Calculated properties

r²SCAN predicts that ScMnRu2 (No. 123) has a convex hull distance ΔE_hull of 19 meV/atom, a cohesive energy Ec of 5.29 eV per atom, a density of states at the Fermi level of 0.69 per eV per atom, a bare electronic specific heat coefficient γ of 6.48 mJ/(mol K²) and a mass per unit volume of 8.48 g/cm³.
r²SCAN predicts that Zr2TiBi (No. 123) has a convex hull distance ΔE_hull of 62 meV/atom, a cohesive energy Ec of 4.85 eV per atom, a density of states at the Fermi level of 0.57 per eV per atom, a bare electronic specific heat coefficient γ of 5.36 mJ/(mol K²), a mass per unit volume of 8.19 g/cm³ and an energy of formation including the spin-orbit interaction of -0.233 eV per atom.
r²SCAN gives V3MoB4 (No. 25) a convex hull distance ΔE_hull of 0.0 meV/atom, a cohesive energy Ec of 6.38 eV per atom, a density of states at the Fermi level of 0.38 per eV per atom, a bare electronic specific heat coefficient γ of 7.12 mJ/(mol K²) and a mass per unit volume of 6.51 g/cm³.
r²SCAN predicts that CaYPd2P2 (No. 164) has a convex hull distance ΔE_hull of 0.0 meV/atom, a cohesive energy Ec of 4.81 eV per atom, a density of states at the Fermi level of 0.20 per eV per atom, a bare electronic specific heat coefficient γ of 2.88 mJ/(mol K²) and a mass per unit volume of 5.79 g/cm³.